DFT results

[DFT-r2SCAN] CoRuGaSi (space group F-43m): electrons per atom (filled shells, Co 3d) = 8.0, band centre from the Fermi level (filled shells, Co 3d) = -2.24 eV, electrons per atom (filled shells, Ru 4d) = 7.6, band centre from the Fermi level (filled shells, Ru 4d) = -3.28 eV, electrons per atom (filled shells, Ga 4s) = 1.0, band centre from the Fermi level (filled shells, Ga 4s) = -8.56 eV